Task: estimate the r²SCAN result for CeRu2B2 [Fddd].
Answer: field gradient Vzz (Ru) 13.2 ×10²¹ V/m², field gradient's asymmetry (Ru) 0.45, quadrupole coupling size (Ru) 147 MHz, highest NQR line (Ru) 42.5 MHz, field gradient Vzz (B) -1.05 ×10²¹ V/m² and field gradient's asymmetry (B) 0.78

Task: estimate the r²SCAN result for BaH₂N₂Sr₃ [#8].
Answer: field gradient Vzz (Ba) -4.57 ×10²¹ V/m², field gradient's asymmetry (Ba) 0.09, quadrupole coupling size (Ba) 26.1 MHz and highest NQR line (Ba) 13.1 MHz